Task: estimate the r2SCAN result for Al11O15N (P1) (remark: signs depend on the cell's orientation).
Answer: Pockels coefficient r31 0.01 pm/V, Pockels coefficient r63 -0.01 pm/V, Pockels coefficient r13 0.01 pm/V, Pockels coefficient r52 -0.01 pm/V, Pockels coefficient r23 0.00 pm/V and Pockels coefficient r41 0.00 pm/V

Task: estimate the r2SCAN result for GaZnAgS3 (Cm) (remark: signs depend on the cell's orientation).
Answer: Pockels coefficient r11 3.93 pm/V, Pockels coefficient r33 -2.36 pm/V, Pockels coefficient r31 -1.96 pm/V, Pockels coefficient r53 -1.87 pm/V, Pockels coefficient r51 -1.31 pm/V and Pockels coefficient r13 -1.15 pm/V

Task: estimate the r2SCAN result for Zr3Y4O12 (P1) (remark: signs depend on the cell's orientation).
Answer: Pockels coefficient r11 1.67 pm/V, Pockels coefficient r13 -1.26 pm/V, Pockels coefficient r53 1.25 pm/V, Pockels coefficient r12 1.00 pm/V, Pockels coefficient r22 0.98 pm/V and Pockels coefficient r23 -0.90 pm/V

Q: What does r2SCAN give for Cu2B2SeS3 (C2) (remark: signs depend on the cell's orientation)?
A: The Pockels coefficient r12 is -0.67 pm/V, the Pockels coefficient r52 is 0.63 pm/V, the Pockels coefficient r32 is 0.61 pm/V, the Pockels coefficient r63 is 0.59 pm/V, the Pockels coefficient r61 is -0.39 pm/V and the Pockels coefficient r43 is 0.33 pm/V.